HSE06 hybrid DFT run on Li4SiO4 (P-43m) finished: cell volume V = 76.23 Å³, number of atoms in the cell = 9, volume per atom = 8.470 Å³
r2SCAN+rVV10 run on Ni2Sb2S3Se3 (R3) finished: cell volume V (hexagonal axes) = 646.8 Å³, number of atoms in the cell = 30
MACE-MPA-0 (machine-learned potential) run on CeIrCoSi2 (F222) finished: cell volume V = 971.7 Å³, number of formula units Z = 12, volume per atom = 16.20 Å³
r2SCAN+D3(BJ) run on perovskite NaWO3 finished: cell volume V (5 atoms) = 57.92 Å³
r2SCAN meta-GGA run on Ba3Bi2 (P-3m1) finished: cell volume V = 235.0 Å³, number of formula units Z = 1
SCAN run on KPb2Cl5 (P21/c) (remark: it relaxed far from the starting structure) finished: cell volume V = 876.2 Å³, number of formula units Z = 4
r2SCAN meta-GGA run on HfTiBS (R3m) finished: cell volume V (hexagonal axes) = 175.2 Å³, number of atoms in the cell = 12
r2SCAN+rVV10 run on InGe6Te8 (R-3) finished: cell volume V (hexagonal axes, Z = 3) = 1371 Å³, volume per atom = 30.46 Å³